Computed values

formula; symmetry; theory; remark; result
TaRh6Zn5 intermetallic; Cmmm; r2SCAN; -; unit cell volume (24 atoms) 328.6 Å³
rutile MnO2; -; r2SCAN; -; "unit cell volume 54.97 Å³; number of formula units Z 2; volume per atom 9.162 Å³"
Hf8MoW3Pb4 intermetallic; I4/mmm; PET-OMat-S (machine-learned potential); doubtful: it relaxed to a cell whose proportions differ from the given one's by over 8%; "unit cell volume 676.8 Å³; number of formula units Z 2"
PbCdSiTe4; R3m; rev-vdW-DF2; -; unit cell volume (hexagonal axes, Z = 3) 631.1 Å³
indium aluminum nitride (In5AlN6); Pmm2; PBE; -; "unit cell volume 180.5 Å³; number of atoms in the cell 12"
Ba2Rh3PtSb4; P-4m2; r2SCAN; -; "unit cell volume 234.7 Å³; number of formula units Z 1"
IrSbTe; Pca2_1; PBEsol; -; "unit cell volume 264.0 Å³; number of formula units Z 4; volume per atom 22.00 Å³"
AgAu5Zn8 intermetallic; I-4; r2SCAN; -; "unit cell volume 457.8 Å³; number of formula units Z 2; volume per atom 16.35 Å³"